First-principles data

| Crystal | Space group | Case | Theory | Result |
|---|---|---|---|---|
| PbZn3Te4 | P-43m | - | DFT-PBEsol | E_form -0.2 eV/atom |
| bcc Cs(110)/orthorhombic BaPd(010) interface | - | - | r2SCAN+rVV10 | work of separation (WoS) 0.234 J/m2; shortest interfacial contact distance 4.44 angstrom; interfacial contact potential 0.00483 eV |
| β-BiF3(101)/cubic Ge(111) interface | - | - | r2SCAN+rVV10 | work of separation (WoS) 0.839 J/m2; shortest interfacial contact distance 1.90 angstrom; interfacial dipole shift -0.303 eV |
| NbCoNiB2 | I-4m2 | - | DFT-r2SCAN | EFG asymmetry parameter η at the Ni site 0.00; Ni quadrupolar coupling constant C_Q (absolute value) 7.04 MHz; Ni NQR frequency ν_NQR (highest line) 3.52 MHz; V_zz(B) 0.16 ×10²¹ V/m²; EFG asymmetry parameter η at the B site 0.29; B quadrupolar coupling constant C_Q (absolute value) 0.162 MHz |
| ZrTiAu2In4 | Cmmm | - | DFT-r2SCAN | volume 20 A^3/atom |
| BiB2O4F(0001) | P32 | top layer F, then O, from the bulk band edges | DFT-HSE06 | valence band maximum below the vacuum level 7.9 eV |
| Pt2NiAl | Cmmm | - | DFT-r2SCAN | calculated E_gap 0.0 eV |
| orthorhombic InVO4 | - | - | PBEsol+DMFT | highest long-lived on-site d-electron moment in the paramagnetic (PM) phase 0.047 μ_B; largest instantaneous d-shell moment m_inst 1.476 μ_B |